Simulation summary

* YIn₂N₃ (Immm): DFT (PBE) volume of the unit cell (12 atoms) 163.7 Å³
* Y2Te3 (P-3m1): r2SCAN+rVV10 cell volume 175.5 Å³, number of formula units Z 1
* Ba3Dy2P4S16 (Pbcn): r2SCAN+rVV10 cell volume V 2464 Å³, number of formula units Z 4
* Ca₂Au₃Ga (Cm): DFT (r2SCAN) unit cell volume 261.4 Å³, number of formula units Z 2, volume per atom 21.78 Å³
* NiPt₂Zn (I4/mmm): DFT (r2SCAN) volume of the unit cell 109.3 Å³, number of atoms in the cell 8
* K₃₀CdO₁₆ (Fmmm): DFT (r2SCAN) cell volume (188 atoms) 4095 Å³
* In₂GaAlSb₄ (P4̄m2): DFT (r2SCAN) unit cell volume (8 atoms) 256.7 Å³
* Cd₂SnSiP₄ (I4̄): DFT (r2SCAN) cell volume V 373.1 Å³, number of atoms in the cell 16
* CsCl₃ (R3̄m): PBEsol+D3(BJ) volume of the unit cell (hexagonal axes) 543.8 Å³, number of atoms in the cell 12
* TaWCN (P3m1): DFT (r2SCAN) unit cell volume 42.60 Å³, number of formula units Z 1, volume per atom 10.65 Å³
* Mg₂HgCdS₄ (Pmn2₁): DFT (r2SCAN) unit-cell volume 385.0 Å³, number of atoms in the cell 16
* Na₂ZnSnSe₄ (I4̄2m): DFT (r2SCAN) cell volume V 388.6 Å³, number of formula units Z 2
* Cd5HgO6 (C2/m): optB88-vdW volume of the conventional unit cell 323.1 Å³, number of atoms in the cell 24
* RbBaBO₃ (C2/m): DFT (r2SCAN) unit-cell volume 396.5 Å³, number of atoms in the cell 24
* Zr₆PdSi₂ (P6̄2m): hybrid DFT (HSE06) cell volume V (Z = 1) 178.6 Å³, volume per atom 19.84 Å³
* ZrNbMo₂Cr₄C₄ (I4mm): DFT (r2SCAN) cell volume V 276.1 Å³, number of atoms in the cell 24, volume per atom 11.50 Å³
* Cd₂AuNbF₆ (P3̄1m): vdW-DF3-opt2 cell volume (Z = 1) 155.9 Å³
* Sc₂O₃ (R3̄c): DFT (PBE) unit cell volume (hexagonal axes, 30 atoms) 355.9 Å³, volume per atom 11.86 Å³
* Si₃CO₈ (C2): SevenNet-0+D3(BJ) (machine-learned potential) unit cell volume 341.6 Å³, number of atoms in the cell 24
* Zr₃SnO₈ (Cm): hybrid DFT (HSE06) unit-cell volume (24 atoms) 349.1 Å³, volume per atom 14.55 Å³
* MgIr₂Ga₂ (P4/mbm): DFT (r2SCAN) cell volume V (10 atoms) 152.8 Å³, volume per atom 15.28 Å³
* Si5Ge6C (P3m1): DFT (PBEsol) conventional cell volume 239.2 Å³, number of atoms in the cell 12
* Hf5Si3 (P63/mcm): DFT (PBEsol) volume of the unit cell 288.0 Å³, number of formula units Z 2
* Ir3TaO8 (Immm): DFT (r2SCAN) unit cell volume 264.0 Å³, number of atoms in the cell 24, volume per atom 11.00 Å³
* Ta₅WOs₃Cu (R3m): DFT (PBE) volume of the conventional unit cell (hexagonal axes, Z = 3) 486.6 Å³, volume per atom 16.22 Å³
* beta-RhBi₂: DFT (PBEsol) unit cell volume 299.2 Å³, number of formula units Z 4, volume per atom 24.94 Å³
* AsTe (Fm3̄m): PET-OMat-S (machine-learned potential) unit cell volume (8 atoms) 208.2 Å³, volume per atom 26.03 Å³
* Mg₂Sb₄SiI₈ (P3m1): r2SCAN+rVV10 unit cell volume 1119 Å³, number of atoms in the cell 30
* Ga₃VO₇ (R3m): GFN1-xTB (tight binding) unit cell volume (hexagonal axes, Z = 3) 392.0 Å³, volume per atom 11.88 Å³
* BiAsO4 (I41/a): CHGNet 0.3.0 (machine-learned potential) cell volume V (24 atoms) 314.0 Å³
* K₂TeI₂Br₂ (Fmmm): hybrid DFT (HSE06) unit-cell volume 1150 Å³, number of atoms in the cell 28
* CaIn₂S₄ (I422): PET-MAD-S 1.6+D3(BJ) (machine-learned potential) cell volume (14 atoms) 336.4 Å³, volume per atom 24.03 Å³